Computed values

With PET-MAD-S 1.6 (machine-learned potential), we obtain for Pt4Ge4Te3S in No. 146 a G_VRH of 66.73 GPa, a Hill-averaged Young's modulus of 169.0 GPa, a highest Gamma-point phonon wavenumber of the calculated cell of 279.1 1/cm, an E_mix (ref. PtGeTe and PtGeS, both P213) of 36.94 meV per atom, a νH of 0.266 and a speed of sound (longitudinal, polycrystalline) of 4.514 km s⁻¹.

Calculations on LuGeS in No. 129 with MACE-MPA-0 (machine-learned potential) yield a G_VRH of 54.95 GPa, a Hill-averaged Young's modulus of 137.3 GPa, an elastic tensor component C11 of 183.7 GPa, an elastic tensor component C12 of 72.80 GPa, an elastic tensor component C13 of 47.53 GPa and an elastic tensor component C33 of 133.7 GPa.